compound, space group, method, result
In5N3As2, I4/mmm, SevenNet-l3i5 (machine-learned potential), unit-cell volume (20 atoms) 356.8 Å³
AgPt2S4, P2/m, r²SCAN, unit-cell volume 272.7 Å³; number of formula units Z 2; volume per atom 19.48 Å³